tetragonal NiAuZn6 (P4/mmm)
functional: r²SCAN
ΔE_hull: 49 meV atom⁻¹
cohesive energy of the solid: 2.26 eV atom⁻¹
density of states at the Fermi energy: 0.24 per eV per atom
unrenormalised electronic heat capacity coefficient: 4.64 mJ/(mol K²)
crystallographic density Dx: 9.82 g/cm3
E_form (SOC): -0.150 eV atom⁻¹

rhombohedral BaMg4In2 (R-3m)
functional: r²SCAN
ΔE_hull: 18 meV atom⁻¹
cohesive energy of the solid: 2.24 eV atom⁻¹
density of states at the Fermi energy: 0.40 per eV per atom
unrenormalised electronic heat capacity coefficient: 6.58 mJ/(mol K²)
crystallographic density Dx: 3.91 g/cm3

tetragonal ScMnRh6 (P4/mmm)
functional: r²SCAN
ΔE_hull: 24 meV atom⁻¹
cohesive energy of the solid: 5.41 eV atom⁻¹
density of states at the Fermi energy: 0.81 per eV per atom
unrenormalised electronic heat capacity coefficient: 15.28 mJ/(mol K²)
crystallographic density Dx: 10.43 g/cm3

cubic K2PaWO6 (Fm-3m)
functional: r²SCAN
ΔE_hull: 64 meV atom⁻¹
cohesive energy of the solid: 6.10 eV atom⁻¹
density of states at the Fermi energy: 0.43 per eV per atom
unrenormalised electronic heat capacity coefficient: 10.0 mJ/(mol K²)
crystallographic density Dx: 6.84 g/cm3
E_form (SOC): -2.801 eV atom⁻¹

Ni5Pt (C2/m)
functional: r²SCAN
ΔE_hull: 8 meV atom⁻¹
cohesive energy of the solid: 4.88 eV atom⁻¹
density of states at the Fermi energy: 0.89 per eV per atom
unrenormalised electronic heat capacity coefficient: 12.66 mJ/(mol K²)
crystallographic density Dx: 11.75 g/cm3
E_form (SOC): -0.051 eV atom⁻¹

orthorhombic NbMoPd6 (Pmm2)
functional: r²SCAN
ΔE_hull: 45 meV atom⁻¹
cohesive energy of the solid: 4.83 eV atom⁻¹
density of states at the Fermi energy: 0.62 per eV per atom
unrenormalised electronic heat capacity coefficient: 11.76 mJ/(mol K²)
crystallographic density Dx: 11.41 g/cm3

Mn2OF3 (Amm2)
functional: r2SCAN+U
ΔE_hull: 50 meV atom⁻¹
density of states at the Fermi energy: 0.10 per eV per atom
unrenormalised electronic heat capacity coefficient: 1.50 mJ/(mol K²)
crystallographic density Dx: 4.21 g/cm3

cubic MnRuRhGa (F-43m)
functional: r²SCAN
ΔE_hull: 11 meV atom⁻¹
cohesive energy of the solid: 4.95 eV atom⁻¹
density of states at the Fermi energy: 0.49 per eV per atom
unrenormalised electronic heat capacity coefficient: 4.68 mJ/(mol K²)
crystallographic density Dx: 10.13 g/cm3

hexagonal Ti3SiN2 (P6_3/mmc)
functional: r²SCAN
ΔE_hull: 42 meV atom⁻¹
cohesive energy of the solid: 6.23 eV atom⁻¹
density of states at the Fermi energy: 0.39 per eV per atom
unrenormalised electronic heat capacity coefficient: 5.46 mJ/(mol K²)
crystallographic density Dx: 4.89 g/cm3

La2Pd4ZnSi3 (P-4m2)
functional: r²SCAN
ΔE_hull: 7 meV atom⁻¹
cohesive energy of the solid: 4.87 eV atom⁻¹
density of states at the Fermi energy: 0.49 per eV per atom
unrenormalised electronic heat capacity coefficient: 11.6 mJ/(mol K²)
crystallographic density Dx: 7.64 g/cm3

EuRhGe3 (I4mm)
functional: r²SCAN
ΔE_hull: 0.0 meV atom⁻¹
cohesive energy of the solid: 4.52 eV atom⁻¹
density of states at the Fermi energy: 0.48 per eV per atom
unrenormalised electronic heat capacity coefficient: 5.60 mJ/(mol K²)
crystallographic density Dx: 8.04 g/cm3

BaZn2GaAl (I4mm)
functional: r²SCAN
ΔE_hull: 53 meV atom⁻¹
cohesive energy of the solid: 2.59 eV atom⁻¹
density of states at the Fermi energy: 0.43 per eV per atom
unrenormalised electronic heat capacity coefficient: 5.05 mJ/(mol K²)
crystallographic density Dx: 5.43 g/cm3

tetragonal La5Cu4GaAl15 (I4mm)
functional: r²SCAN
ΔE_hull: 0.0 meV atom⁻¹
cohesive energy of the solid: 4.19 eV atom⁻¹
density of states at the Fermi energy: 0.22 per eV per atom
unrenormalised electronic heat capacity coefficient: 13.0 mJ/(mol K²)
crystallographic density Dx: 4.78 g/cm3

orthorhombic Ta3Mo2Cr (Cmmm)
functional: r²SCAN
ΔE_hull: 62 meV atom⁻¹
cohesive energy of the solid: 6.52 eV atom⁻¹
density of states at the Fermi energy: 0.70 per eV per atom
unrenormalised electronic heat capacity coefficient: 9.84 mJ/(mol K²)
crystallographic density Dx: 13.45 g/cm3
E_form (SOC): -0.094 eV atom⁻¹

tetragonal ErCuAs2 (P4/nmm)
functional: r²SCAN
ΔE_hull: 0.0 meV atom⁻¹
density of states at the Fermi energy: 0.19 per eV per atom
unrenormalised electronic heat capacity coefficient: 1.80 mJ/(mol K²)
crystallographic density Dx: 8.66 g/cm3

V4MoCr5 (P4/mmm)
functional: r²SCAN
ΔE_hull: 80 meV atom⁻¹
cohesive energy of the solid: 4.13 eV atom⁻¹
density of states at the Fermi energy: 0.82 per eV per atom
unrenormalised electronic heat capacity coefficient: 19.3 mJ/(mol K²)
crystallographic density Dx: 7.19 g/cm3

rhombohedral La2NiPt6B (R-3m)
functional: r²SCAN
ΔE_hull: 50 meV atom⁻¹
cohesive energy of the solid: 6.14 eV atom⁻¹
density of states at the Fermi energy: 0.39 per eV per atom
unrenormalised electronic heat capacity coefficient: 9.1 mJ/(mol K²)
crystallographic density Dx: 13.9 g/cm3
E_form (SOC): -0.826 eV atom⁻¹

SrScMgPt2 (I-4m2)
functional: r²SCAN
ΔE_hull: 29 meV atom⁻¹
cohesive energy of the solid: 4.76 eV atom⁻¹
density of states at the Fermi energy: 0.40 per eV per atom
unrenormalised electronic heat capacity coefficient: 4.75 mJ/(mol K²)
crystallographic density Dx: 8.12 g/cm3
E_form (SOC): -0.951 eV atom⁻¹

cubic La21Mo8C12Bi7 (Fm-3m)
functional: r²SCAN
ΔE_hull: 0.0 meV atom⁻¹
cohesive energy of the solid: 5.51 eV atom⁻¹
density of states at the Fermi energy: 0.59 per eV per atom
unrenormalised electronic heat capacity coefficient: 66.2 mJ/(mol K²)
crystallographic density Dx: 7.20 g/cm3
E_form (SOC): -0.605 eV atom⁻¹

orthorhombic LiSmSn2 (Cmcm)
functional: r²SCAN
remark: 4f levels left out
ΔE_hull: 53 meV atom⁻¹
density of states at the Fermi energy: 0.27 per eV per atom
unrenormalised electronic heat capacity coefficient: 2.52 mJ/(mol K²)
crystallographic density Dx: 6.89 g/cm3
E_form (SOC): -0.598 eV atom⁻¹

tetragonal Ti2NbZn (I4/mmm)
functional: r²SCAN
ΔE_hull: 55 meV atom⁻¹
cohesive energy of the solid: 4.40 eV atom⁻¹
density of states at the Fermi energy: 0.85 per eV per atom
unrenormalised electronic heat capacity coefficient: 8.04 mJ/(mol K²)
crystallographic density Dx: 6.42 g/cm3

LaIr2GaSi (I4mm)
functional: r²SCAN
ΔE_hull: 8 meV atom⁻¹
cohesive energy of the solid: 6.14 eV atom⁻¹
density of states at the Fermi energy: 0.45 per eV per atom
unrenormalised electronic heat capacity coefficient: 5.30 mJ/(mol K²)
crystallographic density Dx: 11.3 g/cm3
E_form (SOC): -0.990 eV atom⁻¹

tetragonal Fe3Ni12Ga (P4/mmm)
functional: r²SCAN
ΔE_hull: 0.0 meV atom⁻¹
cohesive energy of the solid: 4.71 eV atom⁻¹
density of states at the Fermi energy: 0.53 per eV per atom
unrenormalised electronic heat capacity coefficient: 19.8 mJ/(mol K²)
crystallographic density Dx: 8.96 g/cm3

Pd8Ge2As (Immm)
functional: r²SCAN
ΔE_hull: 69 meV atom⁻¹
cohesive energy of the solid: 4.32 eV atom⁻¹
density of states at the Fermi energy: 0.33 per eV per atom
unrenormalised electronic heat capacity coefficient: 8.5 mJ/(mol K²)
crystallographic density Dx: 10.62 g/cm3

orthorhombic Mg6Ag5Sn (Immm)
functional: r²SCAN
ΔE_hull: 28 meV atom⁻¹
cohesive energy of the solid: 2.50 eV atom⁻¹
density of states at the Fermi energy: 0.26 per eV per atom
unrenormalised electronic heat capacity coefficient: 7.2 mJ/(mol K²)
crystallographic density Dx: 5.91 g/cm3
E_form (SOC): -0.183 eV atom⁻¹

tetragonal Y2Mn3Si5 (P4/mnc)
functional: r²SCAN
ΔE_hull: 0.0 meV atom⁻¹
cohesive energy of the solid: 4.71 eV atom⁻¹
density of states at the Fermi energy: 0.41 per eV per atom
unrenormalised electronic heat capacity coefficient: 9.5 mJ/(mol K²)
crystallographic density Dx: 5.16 g/cm3

Mg2Pd5GeSi2 (P4/mbm)
functional: r²SCAN
ΔE_hull: 98 meV atom⁻¹
cohesive energy of the solid: 4.26 eV atom⁻¹
density of states at the Fermi energy: 0.36 per eV per atom
unrenormalised electronic heat capacity coefficient: 8.4 mJ/(mol K²)
crystallographic density Dx: 7.51 g/cm3

tetragonal La2MnAu3Ge4 (P-4m2)
functional: r²SCAN
ΔE_hull: 10 meV atom⁻¹
cohesive energy of the solid: 4.33 eV atom⁻¹
density of states at the Fermi energy: 0.26 per eV per atom
unrenormalised electronic heat capacity coefficient: 6.2 mJ/(mol K²)
crystallographic density Dx: 9.67 g/cm3
E_form (SOC): -0.665 eV atom⁻¹

orthorhombic Cr2Ni6Rh (Fmmm)
functional: r²SCAN
ΔE_hull: 57 meV atom⁻¹
cohesive energy of the solid: 4.46 eV atom⁻¹
density of states at the Fermi energy: 1.04 per eV per atom
unrenormalised electronic heat capacity coefficient: 22.05 mJ/(mol K²)
crystallographic density Dx: 9.04 g/cm3

CaMn4S8 (R-3m)
functional: r²SCAN
ΔE_hull: 98 meV atom⁻¹
cohesive energy of the solid: 3.97 eV atom⁻¹
density of states at the Fermi energy: 0.31 per eV per atom
unrenormalised electronic heat capacity coefficient: 9.4 mJ/(mol K²)
crystallographic density Dx: 3.23 g/cm3

rhombohedral Na4Ce3InS8 (R-3m)
functional: r²SCAN
ΔE_hull: 35 meV atom⁻¹
cohesive energy of the solid: 4.45 eV atom⁻¹
density of states at the Fermi energy: 0.32 per eV per atom
unrenormalised electronic heat capacity coefficient: 12.0 mJ/(mol K²)
crystallographic density Dx: 3.83 g/cm3

orthorhombic CaRhAs2 (Cmcm)
functional: r²SCAN
ΔE_hull: 92 meV atom⁻¹
cohesive energy of the solid: 4.16 eV atom⁻¹
density of states at the Fermi energy: 0.35 per eV per atom
unrenormalised electronic heat capacity coefficient: 3.28 mJ/(mol K²)
crystallographic density Dx: 6.07 g/cm3